r2SCAN+rVV10 run on AgGaSe3Zn (space group Cm, no. 8) finished: cell volume V (12 atoms) = 285.7 Å³, volume per atom = 23.81 Å³
SevenNet-0+D3(BJ) (machine-learned potential) run on I2O2SrZr (space group P4mm, no. 99) finished: unit cell volume = 135.8 Å³, number of formula units Z = 1
PBEsol run on Np (neptunium) (space group Pnma, no. 62) finished: unit cell volume (8 atoms) = 141.0 Å³
LDA run on ZrS2 (zirconium(IV) sulfide) (space group R-3m, no. 166) finished: conventional cell volume (hexagonal axes, Z = 6) = 386.5 Å³
r2SCAN run on ZrCuSn (space group P63/mmc) finished: cell volume = 111.7 Å³, number of atoms in the cell = 6, volume per atom = 18.61 Å³
r2SCAN+U run on Li3V2(PO4)3 (space group P21/c) finished: conventional cell volume = 894.4 Å³, number of atoms in the cell = 80
HSE06 run on MgTe4Zn3 (space group P-43m, no. 215) finished: unit cell volume = 241.5 Å³, number of formula units Z = 1, volume per atom = 30.19 Å³
r2SCAN+rVV10 run on SrCaLa2S4 (space group P2/m) finished: cell volume = 200.3 Å³, number of formula units Z = 1
EAM (force field) run on CuNi (space group P-6m2, no. 187) finished: volume of the conventional unit cell (Z = 1) = 22.95 Å³
r2SCAN+rVV10 run on Zn2SnO4 (space group P4122) finished: cell volume = 321.7 Å³, number of atoms in the cell = 28
PBEsol run on CsRbAuCl (space group R3m) finished: unit cell volume (hexagonal axes, 12 atoms) = 483.3 Å³
LDA run on TiSn4S9Se (space group P3m1) finished: unit cell volume = 316.4 Å³, number of atoms in the cell = 15
PET-MAD-S 1.6 (machine-learned potential) run on V4AuAlC2 (space group P-6m2) finished: volume of the conventional unit cell (8 atoms) = 96.51 Å³
r2SCAN run on BaNiF6 (space group R-3m) finished: unit cell volume (hexagonal axes, 24 atoms) = 323.8 Å³
r2SCAN run on MgSe (magnesium selenide) (space group Cmcm, no. 63) finished: cell volume = 516.7 Å³, number of formula units Z = 12
r2SCAN run on CuLuSe2 (space group P3m1, no. 156) finished: unit cell volume = 88.88 Å³, number of atoms in the cell = 4
r2SCAN+rVV10 run on Ni3P2 (space group P-4m2, no. 115) finished: unit cell volume (Z = 1) = 59.73 Å³
r2SCAN run on coloradoite (mercuric telluride) finished: conventional cell volume (8 atoms) = 284.1 Å³
PBEsol run on Sr3Bi2O8 (space group R-3m) finished: cell volume (hexagonal axes) = 650.0 Å³, number of formula units Z = 3
r2SCAN+rVV10 run on K2S4TbTm (space group P2/m, no. 10) finished: volume of the unit cell (8 atoms) = 201.1 Å³, volume per atom = 25.14 Å³
rev-vdW-DF2 run on Bi2OSe2 (space group P4/nmm, no. 129) finished: unit cell volume (10 atoms) = 242.9 Å³
r2SCAN+rVV10 run on Cl2SSnZn (space group Cmcm, no. 63) finished: volume of the conventional unit cell (Z = 4) = 446.8 Å³
r2SCAN run on CrZn8 (space group I4/mmm, no. 139) finished: cell volume (Z = 2) = 255.1 Å³
r2SCAN run on Al4SnSb2Te (space group I-42m) finished: unit cell volume (16 atoms) = 478.3 Å³, volume per atom = 29.90 Å³